Computed values

r2SCAN predicts that Ga8RuU2 in P4/mmm (uniaxially strained by +1.6% along [001]) (remark: not the ground state; doubtful) has a net spin moment of 0.46 μ_B/atom.
r2SCAN+U predicts that Li2Mo(PO4)2 in Cc has a net spin moment of 0.15 μ_B/atom.
r2SCAN gives HgZn3 in Pnma a net spin moment of 0.00 μ_B/atom.
PBEsol gives Ga4Mn in Im-3m (-1% biaxial strain parallel to (001)) a net spin moment of 0.00 μ_B/atom.
WC gives F6MgMn in P312 a net spin moment of 0.38 μ_B/atom.
r2SCAN+U+rVV10 gives Ag2HgMnCl6 in R3 a net spin moment of 0.00 μ_B/atom.
r2SCAN gives Sr2NiIr3Si4 in P-4m2 a net spin moment of 0.04 μ_B/atom.
r2SCAN+U+rVV10 predicts that Br16Ge5Mn3 in Cm has a net spin moment of 0.21 μ_B/atom.